DFT results

When Ge3 Pd3 Ti2 W1 [Amm2] is calculated with PET-OMAD-S (machine-learned potential), the minimum optical phonon frequency ω_min at the Γ point (imaginary modes negative) is 92.82 cm⁻¹. We ran Stillinger-Weber (force field) on ordered Hg0.4Zn0.6S0.2Se0.8 [R3m] and found that its minimum optical phonon frequency ω_min at the Γ point (imaginary modes negative) is 33.26 cm⁻¹. When 1T-NbSe2 [P-3m1] (+1.8% shear strain between [11-20] and [0001]) is calculated with r2SCAN+D3(BJ), the minimum optical phonon frequency ω_min at the Γ point (imaginary modes negative) is 152.7 cm⁻¹. We ran DFT (PBEsol) on ordered Ga0.5Al0.5BP2 [Pm] (biaxially strained by -2.4% in the (100) plane) and found that its minimum optical phonon frequency ω_min at the Γ point (imaginary modes negative) is 68.15 cm⁻¹. We ran DFT (PBEsol) on Pt6InGe [P4/mmm] and found that its minimum optical phonon frequency ω_min at the Γ point (imaginary modes negative) is 67.70 cm⁻¹. When Ba2 Bi1 O6 Ta1 [R-3] (biaxially strained by +2% in the (10-10) plane) is calculated with r2SCAN meta-GGA, the minimum optical phonon frequency ω_min at the Γ point (imaginary modes negative) is 35.64 cm⁻¹, the ⟨ε∞⟩ is 5.162 and the long-wavelength refractive index n∞ averaged over polarisation directions is 2.272. When Rh1 Ti3 [Pm-3m] is calculated with PET-OMat-S (machine-learned potential), the minimum optical phonon frequency ω_min at the Γ point (imaginary modes negative) is 111.7 cm⁻¹. When NbNi2 [Immm] (+3.6% biaxial strain in the (001) plane, other dimensions held) is calculated with vdW-DF-cx (remark: doubtful: the differences between the cells may be largely numerical noise or rounding), the minimum optical phonon frequency ω_min at the Γ point (imaginary modes negative) is 146.8 cm⁻¹.